Computed values

Ti4Te5S [C2/m] | r2SCAN | states at the Fermi level 0.39 per eV per atom
C$_{2}$Fe$_{2}$O$_{7}$ [C2/c] | r2SCAN+U+rVV10 | electron mass (along a) 9.0 m_e | electron mass (along b) 21 m_e
K3CaCd2F9 [P-3m1] | r2SCAN | nearest neighbours (Cd–F) 2.19 Å | nearest neighbours (Ca–F) 2.20 Å | nearest neighbours (K–F) 2.99 Å
NbTa$_{10}$ [C2/m] | HSE06 | density of states within about 0.4 eV of the Fermi level 1.093 states/eV per atom
AsC$_{2}$SnTa$_{4}$ [P$\bar{6}$m2], W$_{\mathrm{Ta}}$ center (site 1 of 2), 1 of 16 replaced | r2SCAN | lattice constant a 3.298 Å | lattice constant c 12.65 Å | mean distance from the doped site to its 3 nearest neighbours 2.198 Å | change in volume per atom -0.308 %
Ca$_{3}$S$_{2}$Se [P$\bar{3}$m1], temperature: 600 K | r2SCAN | lattice thermal conductivity (a) 5.0 W/(m K) | lattice thermal conductivity (b) 5.0 W/(m K) | lattice thermal conductivity (c) 4.2 W/(m K)
C$_{4}$NiSc$_{3}$ [Immm] | r2SCAN | energy of formation -0.54 eV/atom
(Si$_{0.75}$Ge$_{0.25}$)$_{2}$ON$_{2}$ [Cmc2$_{1}$], random-alloy phase | HSE06 | calculated band gap with spin-orbit coupling 5.90 eV | calculated gap bowing 1.04 eV